DFT results

| formula | symmetry | method | result |
|---|---|---|---|
| ZnCdTe2 | P-4m2 | PBEsol+D3(BJ) | unit cell volume 118.4 Å³; number of formula units Z 1; volume per atom 29.59 Å³ |
| SrPbCu2O2Se2 | P3m1 | DFT-LDA | unit cell volume (Z = 1) 150.9 Å³; volume per atom 18.86 Å³ |
| Mg4LaY | F-43m | vdW-DF-C09 | unit cell volume (Z = 4) 625.9 Å³; volume per atom 26.08 Å³ |
| TiInO3 | R3c | SevenNet-0 (machine-learned potential) | unit cell volume (hexagonal axes) 357.9 Å³; number of formula units Z 6 |